monoclinic K3Ba2US6 (#12), T/K = 600
functional: r²SCAN+rVV10
percentage ratio of third-order to harmonic forces under classical thermal sampling: 29
100 × τ_4ph⁻¹/τ_total⁻¹ for heat-carrying modes: 26
100 × κC/(κP + κC): 20

cubic Ge(111)/rhombohedral CrGeTe3(0001) interface
functional: r²SCAN+rVV10
work of separation W_sep: 0.616 J/m^2
minimum distance across the interface d_min: 3.31 angstrom
interface dipole (ID): 0.417 eV

cubic ScRhIrGa (#216), 193Ir Mössbauer spectroscopy
functional: r2SCAN meta-GGA
Ir isomer shift relative to Ir metal: -0.35 mm/s
quadrupole splitting ΔEQ of Ir: 0.00 mm/s

MnNi4Zn (C2/m)
functional: r2SCAN meta-GGA
N(EF): 0.71 per eV per atom

cubic ScIrCo4 (#216)
functional: HSE06 hybrid DFT
mean atomic volume: 13.1 Å^3/atom

monoclinic Pt4MgGa5 (#8), +1% uniaxial strain parallel to [001]
functional: HSE06 hybrid DFT
calculated energy band gap: 0.00 eV

Ruddlesden–Popper potassium tetrafluoronickelate
functional: HSE06 hybrid DFT
calculated energy band gap: 6.34 eV

orthorhombic BaSr5Ca2 (#55)
functional: r2SCAN meta-GGA
energy above the hull (EAH): 34 meV per atom
cohesive energy: 1.87 eV/atom
calculated density: 2.51 g/cm3

orthorhombic CsMn2O4 (#59)
functional: r²SCAN+U
energy above the hull (EAH): 0.0 meV per atom
calculated density: 4.78 g/cm3

Cs2Cu3InF12 (C2/m)
functional: HSE06 hybrid DFT
calculated energy band gap: 0.00 eV

cubic Ba2BiSbO6 (#225)
functional: r2SCAN meta-GGA
bulk elastic modulus: 134 GPa

monoclinic Li2Cu2TeO6 (#12)
functional: r²SCAN + spin-orbit coupling
copper orbital moment m_orb for the [−0.14 1 −0.13] spin direction: 0.025 Bohr magnetons
copper orbital moment m_orb for the [1 0.06 0.91] spin direction: 0.025 Bohr magnetons